r2SCAN gives Hf3Pt12Ga [P4/mmm] an imaginary dielectric function ε_2 (interband only) at 0.5 eV of 20, an imaginary dielectric function ε_2 (interband only) at 0.75 eV of 20, an imaginary dielectric function ε_2 (interband only) at 1 eV of 17, an imaginary dielectric function ε_2 (interband only) at 1.25 eV of 19, an imaginary dielectric function ε_2 (interband only) at 1.5 eV of 22 and an imaginary dielectric function ε_2 (interband only) at 2 eV of 40.